Calculated properties

Mg2(SeO3)F2 (Pnma), N on O's site, site 4c at 0.16 0.25 0.1 by r²SCAN with HSE06 band edges → number of unpaired electrons (q = +1) 0.00, number of unpaired electrons (q = 0) 1, number of unpaired electrons (q = -1) 0.00
R-3 Mo3Te4(11-20) on I4/mcm CuAl2(101) by r²SCAN+rVV10 → W_sep 0.76 J m-2, minimum distance across the interface d_min 2.48 angstrom, work function difference (Mo3Te4 minus CuAl2) 0.52 eV
Zn2CoAsO6 (C2/c) by HSE06 → calculated band gap Eg 4.24 eV
Cr2Ni9As (chromium nickel arsenide) (P-1) by r²SCAN → plasma energy 2.47 eV, RMS Fermi velocity 1.55 ×10⁵ m/s, interconnect figure of merit ρλ 13.8 ×10⁻¹⁶ Ω m², minimum plasma frequency 2.13 eV, plasma frequency along the direction where it is highest 3.00 eV, resistivity–mean free path product along the best axis 10.1 ×10⁻¹⁶ Ω m²
GaAl5N3As3 (P3m1) by WC (remark: doubtful: it includes the strain energy of another functional's geometry) → formation enthalpy -0.48 eV/atom
W4O4(PO4)5 (Cc) by r²SCAN+U → m*_DOS (electrons) 11 m_0, effective density of states in the conduction band at 300 K 8.8e+20 cm^-3, energy separation to the next conduction band of the same spin 0.00 eV, E_CBM(opposite spin) − E_CBM 0.02 eV, valence-band hole effective mass 38 m_0, density-of-states mass md* for holes 12 m_0
CeDyS3 (cerium dysprosium sulfide) (Pnma) by r²SCAN → hole eff. mass (b direction) 12 m_0, effective mass of holes in the a direction 29 m_0, m*h,∥c 30 m_0
intermetallic FeCoRh4 (P4/mmm) by r²SCAN → bulk resistivity times mean free path along the axis where the product is largest 26.0 ×10⁻¹⁶ Ω m²
tetragonal GeO2(110) with a rhombohedral CaSnO3(01-12) overlayer by r²SCAN+rVV10 with HSE06 band edges → valence band step from GeO2 to CaSnO3 -0.00435 eV, conduction band step from GeO2 to CaSnO3 1.05 eV
intermetallic Ag6Ga (C2/m) by r²SCAN → average volume per atom 17.1 Å³/atom
C6H4Cu2N4S2 (P21/c) by HSE06 → calculated band gap Eg 2.06 eV
Sc3Se (scandium selenide) (Cmcm) by r²SCAN → mean atoms-in-molecules (AIM) charge on Sc 0.61 e, mean atoms-in-molecules (AIM) charge on Se -1.82 e
K2GeVF6 (P-1) by r²SCAN+U → mean-field transition temperature TMF 1.8 K, Curie-Weiss temperature θCW 1.8 K, bandwidth of spin-wave excitations 0.55 meV
L12 PtPd3 (Pm-3m), -2% biaxial strain in the (001) plane by LDA → average volume per atom 14.1 Å³/atom
intermetallic CrFe2Zn (Cmm2) by r²SCAN → D(EF) 0.56 per eV per atom
Ga-doped Sc3Si5(11-20)/Si(001) interface (Ga on Si site), 1.12×10¹⁴ per cm² by r²SCAN (remark: a lone dopant may differ; an idealized interface; this method failed its lab check) → dopant-induced shift of the electron Schottky barrier 0.10 eV
C4H6O6Zn (P21/c), electrons by r²SCAN + SOC → 900 K Seebeck coefficient when doped to 1e+18 carriers per cubic centimeter -757 μV/K, 900 K Seebeck coefficient when doped to 1e+19 carriers per cubic centimeter -558 μV/K, 900 K Seebeck coefficient when doped to 1e+20 carriers per cubic centimeter -359 μV/K, 900 K Seebeck coefficient when doped to 1e+21 carriers per cubic centimeter -152 μV/K
RbK2CuF6 (rubidium potassium copper fluoride) (P21/c) by r²SCAN → K NQCC (absolute value) 2.12 MHz, highest-frequency K NQR line 1.21 MHz, EFG Vzz (Cu) 0.63 ×10²¹ V/m², η of the EFG at Cu 0.14, Cu NQCC (absolute value) 3.33 MHz, highest-frequency Cu NQR line 1.67 MHz
CrRh2S4 (chromium rhodium sulfide) (Fd-3m) by PBEsol → average volume per atom 16.6 Å³/atom
I4/mmm MoSi2(110) on Pm-3m Ba3SnO(111) by r²SCAN+rVV10 → W_sep 1.76 J m-2, minimum distance across the interface d_min 2.91 angstrom, work function difference (MoSi2 minus Ba3SnO) 1.56 eV
SrO2 (strontium oxide) (C2/c) by HSE06 → calculated band gap Eg 5.15 eV
MnFe(PO4)2 (Pmn21), at 300 K by r²SCAN+U → lattice thermal conductivity along the a axis within a single 100 nm grain 4.0 W/m·K, b-axis lattice thermal conductivity of a single 100 nm grain 2.6 W/m·K, intragranular κ_lat along the c axis (grain size 100 nm) 3.2 W/m·K
LaNiGa6 (P4/mmm) by r²SCAN → absorptive part of the interband relative permittivity at 0.5 eV 72, absorptive part of the interband relative permittivity at 0.75 eV 47, absorptive part of the interband relative permittivity at 1 eV 30, absorptive part of the interband relative permittivity at 1.25 eV 27, absorptive part of the interband relative permittivity at 1.5 eV 25, absorptive part of the interband relative permittivity at 2 eV 25
Mg4PdPtSi2 (magnesium palladium platinum silicide) (P-6m2) by r²SCAN (remark: metallic, and in good metals electrons carry most of the heat) → K/μ 1.60, P-wave velocity VP 5.71 km/s, S-wave velocity VS 3.33 km/s, average acoustic velocity 3.69 km/s, T_Debye 428 K, minimum lattice contribution to the thermal conductivity 1.0 W/m·K
CaNi2Si (calcium nickel silicide) (R-3m) by r²SCAN → ε′(633 nm) -1.5, imaginary part of the dielectric function at 633 nm 9.5
hexagonal PtSb(10-11) on a TiO2(100) [P42/mnm] substrate by r²SCAN+rVV10 (remark: this method failed a lab check: work of separation) → W_sep 0.57 J m-2
Pb2(CO3)F2 (Pbcn) by r²SCAN → elastic constant C44 24.5 GPa, elastic constant C55 22.4 GPa, elastic constant C66 22.8 GPa
SmCuW2O8 (P-1) by r²SCAN → elastic constant C44 47.7 GPa, elastic constant C55 44.1 GPa, elastic constant C66 41.6 GPa, elastic constant C14 10.0 GPa, elastic constant C15 18.1 GPa, elastic constant C16 17.0 GPa
Ta3Nb3Pt2 (Pmm2) by PBEsol (remark: without LO-TO splitting) → top zone-centre optical mode 267 cm^-1
AgBiPtTe3 (Pnma) by r²SCAN+rVV10 → Ag-4d N(EF) per eV per Ag atom 0.052, Bi-6s N(EF) per eV per Bi atom 0.005, Bi-6p N(EF) per eV per Bi atom 0.29, Pt-5d N(EF) per eV per Pt atom 0.073, Te-5s N(EF) per eV per Te atom 0.014, Te-5p N(EF) per eV per Te atom 0.17
intermetallic BaZn4Sn3 (P4/mmm) by r²SCAN → reflectivity at 450 nm 60 %, reflectivity at 550 nm 55 %, reflectivity at 633 nm 57 %, reflectivity at 650 nm 57 %
ZrTiC (C2/m) by r²SCAN → reflectivity at 450 nm 37 %, reflectivity at 550 nm 42 %, reflectivity at 633 nm 46 %, reflectivity at 650 nm 48 %